Within r²SCAN+rVV10, the 121Sb Mössbauer spectrum of AgBi2SbTe4 (P2/m) is found to have an isomer shift against InSb (Sb) of -4.67 mm/s.